Crystal  Space group  Method  Result
KNaHgF6  #149  HSE06  unit cell volume (Z = 1) 165.9 Å³
In2ZrSe3  P21/m  r2SCAN+rVV10  unit cell volume (12 atoms) 325.3 Å³